- Cu$_{2}$ZnSiSe$_{2}$S$_{2}$ (P1): DFT-HSE06 magnetic moment per formula unit 0.00 μB
- KHgAu(CN)$_{3}$ (C2/m): DFT-PBEsol net magnetic moment 0.00 μB/formula unit